At the PET-OMat-S (machine-learned potential) level, AgCl6RbSn (P312) shows a volume of the conventional unit cell (Z = 1) of 301.0 Å³.
At the PBEsol level, C6HfTa3V2 (P4mm) shows a unit-cell volume of 126.2 Å³, a number of formula units Z of 1 and a volume per atom of 10.52 Å³.